First-principles data

[HSE] AlSc2N3 (space group P-3m1): calculated lowest direct bandgap = 3.086 eV
[r2SCAN+rVV10] AuK2RbSi4 (space group Pmmn): ρ = 3.37 g cm⁻³, E_hull (compound itself excluded from the hull) = -5 meV per atom, cohesive energy of the solid = 3.42 eV per atom
[r2SCAN+rVV10] CoTe (space group P63/mmc): magnetic moment = 0.00 μB/atom
[HSE06@PBE] Ga3PSb2 (space group Imm2), (100) surface, 8.3 Å film: VBM depth below vacuum = 5.10 eV
[GGA-PBEsol] NbMo2CN2 (space group I4mm): mean density of states in a window of roughly ±0.2 eV centred on E_F = 0.528 states/eV per atom, isotropically averaged Drude plasma energy = 5.135 eV, in-plane Drude plasma frequency = 6.080 eV, c-axis unscreened plasma energy = 2.269 eV, mean ρ_0 × λ over crystal directions = 9.426 10⁻¹⁶ Ω m², ρλ perpendicular to the c-axis = 6.793 10⁻¹⁶ Ω m²
[rev-vdW-DF2] α-GeSe (space group Pnma), sheet, 2 layers: cleavage energy E_cl = 0.50 J m-2
[PBEsol, harmonic] Rb2O (space group P4_2/mnm): lowest Γ-point optical phonon frequency (PBEsol, negative if imaginary) = -18 cm⁻¹, highest Γ-point phonon frequency without LO-TO splitting (PBEsol) = 254 cm⁻¹, lowest phonon frequency at cell-doubling q-points (PBEsol, negative if imaginary) = 3 cm⁻¹, largest imaginary phonon frequency from PBEsol (shown as negative, 0 if none) = -18 cm⁻¹, highest phonon frequency calculated with PBEsol = 302 cm⁻¹
[r2SCAN+rVV10] BiCaS2Cl (space group C2/m): atomic volume = 26.0 A^3/atom
[PBEsol+DMFT at 600 K with no U on the anions, paramagnetic] MnTl2O4 (space group C2/m), double counting: following, kelvin: 600: DMFT-calculated electronic gap of the paramagnet = 0.0 eV, correlation-induced mass enhancement calculated with DMFT = 1.7, linear specific-heat coefficient γ (DMFT, per f.u.) = 23.1 mJ/(mol K²), largest screened local moment along one axis from paramagnetic DMFT = 0.7 μ_B, highest DMFT-calculated instantaneous local moment along the quantization axis = 1.87 μ_B
[r2SCAN+rVV10] BaS (space group F-43m): ρ = 3.28 g cm⁻³, cohesive energy of the solid = 4.76 eV per atom [experiment: BaS (Fm-3m): density = 4.25 g/cm³ (given as specific gravity), cohesive energy = 217.6 kcal/mol]
[rev-vdW-DF2] SnGeSe2 (space group Pmc2_1), sheet, number of layers: 2: cleavage energy E_cl = 0.54 J m-2
[r2SCAN+rVV10] Tl3AgO2F4 (space group P21/m), (10-2) surface: γ_surf = 0.51 J m-2
[GGA-PBE] VPtS2Se2 (space group Pm): magnetic moment = 0.16 μB/atom
[r²SCAN] PdLiAs (space group F-43m): atomic volume = 16.6 A^3/atom
[r2SCAN+U] Mn2O4H (space group P2_1): current spin polarization along the optimal direction = 0.0 %, maximum altermagnetic spin splitting = 0.00 eV, average altermagnetic (AM) splitting of opposite-spin bands = 0.000 eV, energy by which the lowest altermagnetic ordering is favored over its best non-AM competitor = -83.1 meV per magnetic atom
[GW (G0W0 from PBE)] GaN, under biaxial strain of +1.5% in the (0001) plane: calculated band gap E_g = 2.88 eV [experiment: unstrained GaN (hexagonal, P63mc): band gap = 3.5 eV (0 K)]
[HSE] AgFeCaAs2 (space group P2_1/c): largest local moment = 3.54 μ_B, magnetisation μ_0M = 0.00 T
[PET-OMAD-S (machine-learned potential)] alpha-Ti (space group P6_3/mmc) (remark: without LO-TO splitting): maximum zone-center phonon frequency (no LO-TO splitting) = 228 cm⁻¹
[GGA-PBE] Ba2Li2Te3 (space group R-3m): calculated direct band gap = 2.27 eV
[r²SCAN] α-B (space group R-3m), uniaxial strain ∥ [1-100]: +1.5%, transverse dimensions constant: lowest zone-center optical phonon frequency (negative if imaginary) = 484.5 cm⁻¹
[GGA-PBEsol] Al2InScN4 (space group I-4): ε_s = 10.8
[r2SCAN+rVV10] Na3AlF6 (space group P-31c), no spin: ρ = 2.77 g cm⁻³, cohesive energy of the solid = 4.66 eV per atom [experiment: Na3AlF6 (α, cryolite, P21/c): density = 2.97 g/cm³]
[r2SCAN+rVV10] MgSrP2O7 (space group C2/c): ρ = 3.10 g cm⁻³, E_hull (compound itself excluded from the hull) = 80 meV per atom, cohesive energy of the solid = 5.67 eV per atom
[r²SCAN] EuNBr (space group C2/m): ρ = 5.77 g cm⁻³, cohesive energy of the solid = 4.30 eV per atom